## Sc6Al2CO (Fm-3m)
r2SCAN results
L* (CIELAB colour): 78
redness (a*): -2
color parameter b*: 1
chroma (C*ab): 2

## Y5PTe4 (I4/mmm)
r²SCAN+rVV10 results
L* (CIELAB colour): 53
redness (a*): 4
color parameter b*: -6
chroma (C*ab): 7

## MgAg2Au2Ga (Pmc21)
r2SCAN results
L* (CIELAB colour): 90
redness (a*): 1
color parameter b*: 4
chroma (C*ab): 4

## La3AgAl2 (P4/mmm)
r2SCAN results
L* (CIELAB colour): 82
redness (a*): 2
color parameter b*: -1
chroma (C*ab): 2

## PdPt2Au (R-3m)
r2SCAN results
L* (CIELAB colour): 87
redness (a*): 1
color parameter b*: 3
chroma (C*ab): 3

## Ba2AgGe2Si (Fmmm)
r2SCAN results
L* (CIELAB colour): 72
redness (a*): -3
color parameter b*: 4
chroma (C*ab): 5

## Ca2Pt4AlGe3 (P-4m2)
r2SCAN results
L* (CIELAB colour): 81
redness (a*): 1
color parameter b*: 10
chroma (C*ab): 10

## Pd8Al2Ge (C2/m)
r2SCAN results
L* (CIELAB colour): 79
redness (a*): 1
color parameter b*: 5
chroma (C*ab): 5

## Y3NiGa2Al3 (P-62m)
r2SCAN results
L* (CIELAB colour): 77
redness (a*): 2
color parameter b*: 2
chroma (C*ab): 3

## CuS2F (C2221)
r²SCAN+rVV10 results
L* (CIELAB colour): 77
redness (a*): -3
color parameter b*: 2
chroma (C*ab): 4

## TaVMoFe (F-43m)
r2SCAN results
L* (CIELAB colour): 80
redness (a*): 3
color parameter b*: 1
chroma (C*ab): 3

## Pd8Ga2S (C2/m)
r2SCAN results
L* (CIELAB colour): 77
redness (a*): 0.00
color parameter b*: 3
chroma (C*ab): 3